When Ba4 Lu1 O8 Sb1 (#65) is calculated with DFT-r2SCAN, the average QTAIM atomic volume of Ba is 24.1 Å3, the average QTAIM atomic volume of Lu is 11.2 Å3, the average QTAIM atomic volume of Sb is 8.8 Å3 and the average QTAIM atomic volume of O is 14.8 Å3.

We ran DFT-r2SCAN on the 193Ir Mössbauer spectrum of Ir6 Ni5 V1 (#71) and found that its mean IS (vs. metallic Ir) is 0.75 mm/s.